CsSiI₃ (space group Pm-3m) by a learned potential, which relaxed it where DFT didn't → volume V from ML-potential-only geometry optimization 37.72 Å³/atom, MLFF formation energy at the MLFF-optimized geometry -0.788 eV/atom, E_hull (ML potential only, no DFT relaxation) 152 meV/atom
K₂BiScO₄ (space group C2/m) by DFT (r2SCAN) → density 5.31 g/cm³, cohesive energy 4.60 eV/atom
VC2 (space group P6/mmm), on the lattice of VB2 by DFT (r2SCAN) → electronic DOS in a window of about ±0.2 eV centered on the Fermi energy 0.738 states/eV per atom, Fermi-surface average of vF 4.587 10⁵ m/s, spin polarization P close to the Fermi level 46.72 %, max. atomic spin moment ms 0.974 μ_B
Ba₂CaMoO₆ (space group I4/m) by PET-OMAD-S (machine-learned potential) → incompressibility 116 GPa
LaCo₂B₂ (space group I4/mmm), +2% [001] uniaxial strain by DFT (r2SCAN) → ρ0 × λ (∥ c) 12.37 10⁻¹⁶ Ω m², energy relative to the unstrained structure 2.610 meV/atom, uniaxial tensile stress (negative in compression) 3.224 GPa
Gd2U14O31 (space group Fmm2) by r2SCAN+U (remark: the magnetic order is undecided) → largest atom-resolved magnetic moment 6.85 μ_B
CuCoCrO₄ (space group Cmcm) by PBE+U → max. atomic spin moment ms 2.660 μ_B
Ba₂HfSnO₆ (space group P4/mmm) by hybrid DFT (HSE06) → theoretical Eg (direct) 5.25 eV, theoretical band gap in the presence of spin-orbit coupling 5.16 eV, density 7.78 g/cm³, energy above the convex hull of competing phases 5 meV/atom
Ca₂Pt (space group Fm-3m) by r2SCAN+rVV10 → density 5.56 g/cm³, energy above the convex hull of competing phases 16 meV/atom, cohesive energy 4.27 eV/atom, DOS at EF 0.21 per eV per atom
EuIr₃P (space group P4/nmm) by DFT (r2SCAN) → density 14.84 g/cm³, energy above the convex hull of competing phases 49 meV/atom, cohesive energy 6.07 eV/atom, DOS at EF 0.79 per eV per atom
Ba₃Si (space group P4/nmm) by a learned potential, which relaxed it where DFT didn't → volume V from ML-potential-only geometry optimization 44.20 Å³/atom, MLFF formation energy at the MLFF-optimized geometry -0.207 eV/atom, E_hull (ML potential only, no DFT relaxation) 95 meV/atom
Ba₃PbSe₄ (space group Pm-3m) by DFT-PBE → relative permittivity εr (electronic contribution, averaged over directions) 7.545, n∞ (orientational average) 2.747, birefringence n∥ − n⊥ relative to the optic axis 0.000